First-principles data

r²SCAN run on monoclinic FeCoP₃S (P2₁, monoclinic) finished: ρ_calc = 5.08 g/cm³, energy above the lowest-energy combination of other phases = 40 meV/atom, cohesive energy Ec = 4.23 eV per atom
r²SCAN+rVV10 run on NaMnSb (Pnma) finished: ρ_calc = 4.69 g/cm³, energy above the lowest-energy combination of other phases = 50 meV/atom, cohesive energy Ec = 2.91 eV per atom; vs experiment: NaMnSb (Cu2Sb type, P4/nmm): density 4.39 g/cm³ (measured density)
r²SCAN+rVV10 run on orthorhombic Cs₂ZrO₃ (Cmcm, orthorhombic) finished: ρ_calc = 5.27 g/cm³, energy above the lowest-energy combination of other phases = -82 meV/atom, cohesive energy Ec = 5.41 eV per atom; vs experiment: density 5.2 g/cm³ (orthorhombic, theoretical (X-ray) density)
PBE run on La5Sb3Br (P63/mcm) finished: ρ_calc = 6.87 g/cm³, energy above the lowest-energy combination of other phases = -38 meV/atom, cohesive energy Ec = 4.64 eV per atom, total density of states (TDOS) at EF = 0.64 per eV per atom